Computed values

| compound | symmetry | functional | result |
|---|---|---|---|
| Cd2SeS | R3m | r²SCAN | magnetic moment 0.00 μB per formula unit |
| YBi3Se3S3 | C2/m, no. 12 | r2SCAN+rVV10 | total magnetic moment 0.00 μB/formula unit |